Simulation summary

We ran LDA on TiNbAl₆ (space group C2/m, #12) and found that its DOS within ~0.2 eV of EF is 0.338 states/eV per atom.

We ran r²SCAN on Hf2WNi (space group P4/mmm) and found that its spectral width of the indefinite-permittivity range is 0.00 eV and its interband ε2 averaged over 800–2500 nm is 39.

When the (100) surface of Au3SnSb2 (space group I4/mmm) (8.0 Å film) is calculated with HSE06 (remark: doubtful), the DOS within ~0.2 eV of EF is 0.348 states/eV per atom.

When Ba6Ni5O15 (space group R32) (at 300 K) is calculated with r2SCAN+U, the lattice thermal conductivity along the a axis is 1.9 W/(m·K), the lattice thermal conductivity κl in the b direction is 1.9 W/(m·K) and the c-axis lattice thermal conductivity is 2.5 W/(m·K).

We ran PBEsol on CuBOSe (space group Cc, #9) (at 1.5 gigapascals) and found that its calculated Eg is 0.88 eV.

We ran r²SCAN on SrPd₄O₈ (space group R3̄m, #166) (600 K) and found that its a-axis κph within one 100 nm crystallite is 4.8 W/(m·K), its intragrain lattice thermal conductivity along b for a grain size of 100 nm is 4.8 W/(m·K) and its κL along c in a single 100 nm grain is 1.3 W/(m·K).

We ran r2SCAN+rVV10 with HSE06 band edges on a hexagonal NbN(101̄0) contact on 4H SiC(101̄0) (remark: this method failed a lab check: a barrier's change between two metals on one substrate) and found that its barrier height ΦBn is 1.18 eV and its barrier height ΦBp is 1.96 eV.

We ran r2SCAN+rVV10 on a film of Cu(111) on PtF₄(110) (remark: this method failed a lab check: work of separation) and found that its work per unit area to separate the interface into two free surfaces is 1.13 J/m².

We ran r²SCAN on Ti2VPt5 (space group Ibam) and found that its Ti-3d N(EF) per eV per Ti atom is 0.70, its V-3d N(EF) per eV per V atom is 1.65 and its Pt-5d N(EF) per eV per Pt atom is 0.28.

We ran HSE06 on BaGa4Se7 (space group Pc) and found that its calculated minimum direct energy gap is 2.61 eV and its calculated Eg^SOC is 2.53 eV. In experiments on it, the band gap is 2.64 eV.

When NbNi₂Zn (space group Pmmn, #59) is calculated with r²SCAN (remark: metallic, and in good metals electrons carry most of the heat), the bulk-to-shear modulus ratio is 4.28, the vl is 5.34 km/s, the shear wave velocity is 2.25 km/s, the mean sound speed is 2.55 km/s, the Debye temp. is 323 K and the minimum lattice thermal conductivity is 1.0 W/(m·K).

We ran r2SCAN+rVV10 on C₁₈H₃₂CuN₂O₈P₂ (space group P1̄, #2) and found that its mean Bader charge on nitrogen atoms is -1.31 e, its mean Bader charge on hydrogen atoms is 0.15 e, its mean Bader charge on copper atoms is 1.25 e, its mean Bader charge on carbon atoms is 0.05 e, its mean Bader charge on phosphorus atoms is 3.60 e and its mean Bader charge on oxygen atoms is -1.44 e.

When n-type conduction in lithium nitridotungstate (Li₆WN₄) (space group P4₂/nmc, #137) is calculated with r2SCAN + SOC, the (S²σ/τ)_max at T = 300 K subject to abs(S) ≥ 100 μV/K is 11 ×10¹⁰ W/(m K² s).

When TiRh₂Al (space group P4/mmm, #123) is calculated with PET-OMat-S (machine-learned potential) (remark: without LO-TO splitting), the highest phonon wavenumber at q = 0 (without LO–TO splitting) is 358 cm^-1.

When La₂Ag₃Si (space group Pmm2, #25) is calculated with PBEsol, the bulk modulus K is 69 GPa.

When CsTiPS₅ (space group P1̄, #2) is calculated with HSE06, the calculated Eg is 2.11 eV.